Cs2In2(Te4O10)(TeO3)2 [#2]
functional: r²SCAN
formation energy: -1.4 eV/atom

B-type Gd2Si2O7, T/K = 600
functional: r²SCAN
phonon frequency below which 50% of the heat is carried for a grain size of 100 nm: 72 cm⁻¹
phonon frequency below which 90% of the heat is carried for a grain size of 100 nm: 406 cm⁻¹

La3Ni4Ge4 [Immm]
functional: r²SCAN
real part of the dielectric function at 633 nm: 0.76
ε2 at 633 nm: 12

ordered Hf0.4Zr0.6C [#12], nitrogen incorporated on the carbon sublattice (N_{C}) (next to 4 Hf and 2 Zr), on 1 of 15 sublattice sites
functional: HSE
ΔE_sub: -2.2 eV